DFT results

formula; space group; system; functional; remark; result
Ir5CuGa6; P2/m; -; DFT-r2SCAN; -; "spectral reflectance R(λ) at 450 nm 46 %; spectral reflectance R(λ) at 550 nm 51 %; spectral reflectance R(λ) at 633 nm 55 %; spectral reflectance R(λ) at 650 nm 56 %"
BaTeS3; Pnma; Ba(i); r²SCAN+rVV10 with HSE06 band edges; further charges may be stable; photoluminescence linewidth at 300 K for recombination of a conduction-band electron with the defect in charge state +1 0.45 eV
La4SeS3O4; Cm; -; LAK; -; electron effective mass 0.61 m_0
Fe2Pt8Cu; C2/m; -; DFT-r2SCAN; -; DOS at EF 0.70 per eV per atom
hafnium disulfide; P6_3/mmc; -; HSE06 + spin-orbit coupling; -; "thermopower S (undoped, a direction, 900 K) -373 uV/K; intrinsic Scc(900 K) 405 uV/K"
Zn2GePbP4; I-4; -; DFT-PBEsol; -; V/N 21.6 A^3/atom
Co5Ni; P-62m; -; DFT-r2SCAN; -; DOS at EF 0.84 per eV per atom
ZnIn4P4S; R3m; -; PET-OMat-S (machine-learned potential); -; wavenumber of the lowest-lying optical phonon at the Brillouin zone centre (negative if imaginary) 37.17 cm-1
non-crystalline (TiO2)0.681(ZnO)0.238(Nb2O5)0.081; -; -; r²SCAN with HSE06's shift; a learned potential made the glass; "theoretical Tauc band gap 4.07 eV; optical constant n at 633 nm 2.310"
orthorhombic iron ditelluride; -; (100) surface plane, top layer a half-occupied layer of Fe, then Te; DFT-r2SCAN; -; shift of the outer Fe atoms toward the vacuum, relative to the slab midplane -0.51 Å
Ba2IrPdGe; P4/nmm; -; DFT-r2SCAN; -; V/N 29.2 A^3/atom
Al2TeS2; I41md; -; AFQMC on the volume (with the RPA's size correction); -; "B0 (AFQMC) 31.7 GPa; equilibrium volume V0 from auxiliary-field QMC 25.19 A^3/atom; AFQMC volume correction -2.3 %"